Computed values

cubic In<sub>2</sub>O<sub>3</sub>, pair made of a Zr-for-In substitution and a missing O atom (Zr<sub>In</sub>–v<sub>O</sub>) by PBE0 → binding energy (positive if they attract) (Zr_In(+1) + v_O(+2) → Zr_In–v_O(+3)) -1.00 eV, binding energy (positive if they attract) (Zr_In(+1) + v_O(+1) → Zr_In–v_O(+2)) -0.80 eV
alpha-quartz GeO<sub>2</sub>, pair made of an Y-for-Ge substitution and a missing O atom (Y<sub>Ge</sub>–v<sub>O</sub>) by HSE (remark: a lower state of Y_Ge–v_O(+2) may be missing; Y_Ge can rearrange into a lower defect; the host may rearrange around Y_Ge(+2); a lower state of Y_Ge(+2) may be missing) → binding energy (positive if they attract) (Fermi level at the host's own trapped hole's level) 0.26 eV
4H-SiC, pair made of a Si-on-C antisite defect and interstitial N (Si<sub>C</sub>–N<sub>i</sub>) by HSE (remark: Si_C–N_i can rearrange into a lower defect; N_i can rearrange into a lower defect) → binding energy (positive if they attract) (Si_C(0) + N_i(+1) → Si_C–N_i(+1)) 1.55 eV, binding energy (positive if they attract) (Si_C(0) + N_i(-1) → Si_C–N_i(-1)) -0.03 eV